Within rigid-ion Morse (force field), SnTiCo2O6 (R3, rhombohedral) is found to have a unit-cell volume (hexagonal axes, 30 atoms) of 331.1 Å³. RuFeCsAs2 (Pmma, orthorhombic) was studied in r2SCAN, where its cell volume (Z = 4) equals 486.2 Å³. Within HSE06+D3, BaSeS (Cmcm, orthorhombic) is found to have a unit-cell volume (12 atoms) of 365.8 Å³ and a volume per atom of 30.48 Å³. Within PBEsol, SnCuNi2 (Amm2, orthorhombic) is found to have a volume of the conventional unit cell (16 atoms) of 205.2 Å³. Zr2AgGa (Fm-3m) was studied in r²SCAN+rVV10, where its unit cell volume equals 308.3 Å³ and its number of atoms in the cell equals 16. Within r2SCAN, Ga2Mg5La (Immm, orthorhombic) is found to have a unit cell volume (16 atoms) of 368.8 Å³. Within PBEsol, Pt8V (I4/mmm, tetragonal) is found to have a conventional cell volume (18 atoms) of 265.0 Å³ and a volume per atom of 14.72 Å³. In5Ga2As2Sb5 (R3m, rhombohedral) was studied in r2SCAN, where its volume of the conventional unit cell (hexagonal axes, Z = 3) equals 1323 Å³ and its volume per atom equals 31.50 Å³. Within r2SCAN, LuTaSe4 (P2/c) is found to have a unit-cell volume (Z = 2) of 294.4 Å³. InGa6As5Bi2 (Imm2, orthorhombic) was studied in r2SCAN, where its cell volume equals 727.6 Å³, its number of formula units Z equals 2 and its volume per atom equals 25.99 Å³. Mo6ZnSi (Pm-3) was studied in PET-MAD-S 1.6 (machine-learned potential), where its unit-cell volume (Z = 1) equals 118.0 Å³ and its volume per atom equals 14.75 Å³. Within r2SCAN, Ca2Pd2Zn (Immm) is found to have a cell volume of 212.1 Å³, a number of atoms in the cell of 10 and a volume per atom of 21.21 Å³. NpLaNa2S4 (P2/m, monoclinic) was studied in r2SCAN, where its unit cell volume (8 atoms) equals 199.0 Å³. Within MACE-MPA-0 (machine-learned potential), RuRbKO2Cl4 (I-4m2, tetragonal) is found to have a cell volume (Z = 2) of 522.4 Å³. Within N12-SX, IrBa2H5 (I4mm, tetragonal) is found to have a volume of the unit cell of 261.4 Å³ and a number of atoms in the cell of 16. Within r2SCAN, GdB12 (Fm-3m, cubic) is found to have a cell volume V (52 atoms) of 423.3 Å³ and a volume per atom of 8.140 Å³. Within PET-OMAD-S (machine-learned potential), In2B4N3P3 (C222, orthorhombic) is found to have a cell volume V of 282.2 Å³ and a number of formula units Z of 2. AlKTe2 (I4/mcm, tetragonal) was studied in r2SCAN, where its unit cell volume (Z = 4) equals 524.1 Å³. IrV5 (Cmmm, orthorhombic) was studied in r²SCAN+SOC, where its unit cell volume equals 158.8 Å³ and its number of atoms in the cell equals 12. RuIrGeSi (Pmn21) was studied in SevenNet-0 (machine-learned potential), where its unit cell volume equals 117.5 Å³, its number of atoms in the cell equals 8 and its volume per atom equals 14.68 Å³. K2TiBr4I2 (C2/m) was studied in HSE06, where its cell volume (18 atoms) equals 653.4 Å³ and its volume per atom equals 36.30 Å³. Within MACE-MPA-0 (machine-learned potential), Cu2BeSiTe4 (I-42m, tetragonal) is found to have a volume of the conventional unit cell (Z = 2) of 412.2 Å³. Within HSE06, DyMn2GeSi (I4mm) (remark: doubtful) is found to have a volume of the unit cell of 184.0 Å³ and a number of formula units Z of 2. Within PBEsol, wolframite-type TaInO4 is found to have a unit cell volume of 145.3 Å³ and a number of formula units Z of 2.